r2SCAN meta-GGA gives Sb4Sc5Te (I4/m) a ρ (I ∥ a) at 300 K of 20 μΩ·cm and a ρc(300 K) of 20 μΩ·cm. r2SCAN+rVV10 gives CuPt3CrS5 (C2/m) a calculated band gap of 0.85 eV. GGA-PBEsol predicts that GaB2Sb3 (P3m1) has a Debye temperature from elastic constants of 327.5 K. GGA-PBEsol gives Al4CO2S2 (Cmc2_1) an average electronic part of the relative permittivity of 4.472 and a zero-frequency electronic refractive index (directional average) of 2.115. r2SCAN meta-GGA predicts that BiK4O8Sc3 (R-3m) has an n-type DOS effective mass of 1.6 mₑ, a conduction band effective density of states Nc at 300 K of 5.1e+19 cm^-3, an energy separation to the next conduction band of 0.00 eV, a valence-band hole effective mass of 1.7 mₑ, a hole DOS mass mdh of 7.5 mₑ and an effective DOS Nv (T = 300 K) of 5.2e+20 cm^-3. r2SCAN+rVV10 gives CdS(10-10) [P6_3mc] deposited on CaMg2As2(10-11) [P-3m1] a work of separation (WoS) of 0.72 J m-2, a shortest distance across the interface of 2.43 Å and an interfacial dipole of 1.65 eV. r2SCAN meta-GGA predicts that the CaRh2Sn2(101) surface (P4/nmm) (terminated by a half-occupied layer of Ca over RhSn) has an out-of-plane displacement of outer calcium atoms (positive away from the slab centre) of -0.48 Å. r2SCAN + SOC gives cesium uranyl bromide (Cs2UO2Br4) (P2_1/c) (remark: The holes are so heavy that they may hop rather than move in bands, which the calculation assumes) an undoped electrical conductivity normalised by relaxation time τ (second principal axis, 900 K) of 1.1e-05 ×10¹⁸ per Ω m s and an electrical conductivity divided by relaxation time (undoped, third-best conducting axis, 900 K) of 8e-06 ×10¹⁸ per Ω m s. r2SCAN meta-GGA gives Al2Au10La (Fmmm) a g(EF) of 0.35 per eV per atom. GGA-PBEsol predicts that Ag2RhZn5 (I4/mmm) (remark: without LO-TO splitting) has a highest phonon wavenumber at q = 0 (without LO–TO splitting) of 206 cm⁻¹. r2SCAN meta-GGA predicts that Dy3SbO3 (C2/m) has a hole mass along the b-axis of 0.11 mₑ, a hole mass mh at 7 degrees from [101] of 2.3 mₑ and an effective hole mass mh parallel to [10−1] of 6.5 mₑ. DD-RSH-CAM predicts that LuC3O6H3 (R3m) has a calculated smallest direct gap of 8.262 eV.